Calculated properties

[PBEsol] Rh8Ti (space group #139), (1 1 0) face, 17.1 Å film: D(E) averaged from about 0.2 eV below to about 0.2 eV above EF = 1.362 states/eV per atom
[LAK] TaPt3 (space group Pm-3m): D(E) averaged from about 0.2 eV below to about 0.2 eV above EF = 1.216 states/eV per atom, average band velocity magnitude at EF = 2.567 10⁵ m/s
[PBEsol] Mo7Cu (space group #123): D(E) averaged from about 0.2 eV below to about 0.2 eV above EF = 0.851 states/eV per atom
[rMS-RPBEl] InPd5 (space group #12): D(E) averaged from about 0.2 eV below to about 0.2 eV above EF = 0.912 states/eV per atom
[HSEsol+SOC] TiNb2GeC4 (space group #156), on the lattice of Nb2TiSiC4: D(E) averaged from about 0.2 eV below to about 0.2 eV above EF = 0.251 states/eV per atom
[HSE06] Au2VTi5 (space group #115): D(E) averaged from about 0.2 eV below to about 0.2 eV above EF = 0.461 states/eV per atom
[WC] BiBaN3 (space group #221): D(E) averaged from about 0.2 eV below to about 0.2 eV above EF = 1.135 states/eV per atom
[HSE06] Al6PdCa (space group #123), -2.4% biaxial strain in the (001) plane, other dimensions held: D(E) averaged from about 0.2 eV below to about 0.2 eV above EF = 0.247 states/eV per atom, strain energy Es = 13.02 meV per atom, average in-plane stress (σxx + σyy)/2 (tensile > 0) = -4.574 GPa
[PBEsol] tetramanganese nitride (space group #221) (remark: doubtful): D(E) averaged from about 0.2 eV below to about 0.2 eV above EF = 0.970 states/eV per atom, spin polarization ratio near the Fermi energy = 59.77 %, largest local spin magnetic moment μ_spin = 3.049 Bohr magnetons [observed: ordered moment = 3.9 μB (for Mn, corner site, neutron diffraction)]
[revTPSS] MoWCd2N4 (space group #187): D(E) averaged from about 0.2 eV below to about 0.2 eV above EF = 0.126 states/eV per atom
[SCAN] Nb2TaN3 (space group #71), at 3 GPa: D(E) averaged from about 0.2 eV below to about 0.2 eV above EF = 0.437 states/eV per atom
[vdW-DF-cx] Sn2InNi3 (space group #191), +3% biaxial strain in the (0001) plane, other dimensions held: D(E) averaged from about 0.2 eV below to about 0.2 eV above EF = 0.421 states/eV per atom, strain energy Es = 24.68 meV per atom, average in-plane stress (σxx + σyy)/2 (tensile > 0) = 6.914 GPa
[r2SCAN+SOC] Al7Pt (space group #69): D(E) averaged from about 0.2 eV below to about 0.2 eV above EF = 0.302 states/eV per atom
[PBEsol] CrMnAl (space group I4mm): D(E) averaged from about 0.2 eV below to about 0.2 eV above EF = 0.512 states/eV per atom, average band velocity magnitude at EF = 3.247 10⁵ m/s, VRH shear modulus G = 140.9 GPa, aggregate Young's modulus Y (VRH) = 346.6 GPa, elastic stiffness constant C11 = 408.7 GPa, elastic stiffness constant C12 = 106.1 GPa
[r²SCAN] Al3Cu3MoNb (space group #25), +2.4% uniaxial strain along [001]: D(E) averaged from about 0.2 eV below to about 0.2 eV above EF = 0.545 states/eV per atom, strain energy Es = 2.491 meV per atom, uniaxial stress σ (positive in tension) = 2.339 GPa
[optPBE-vdW] Ta2W3N5 (space group P-6m2): D(E) averaged from about 0.2 eV below to about 0.2 eV above EF = 0.415 states/eV per atom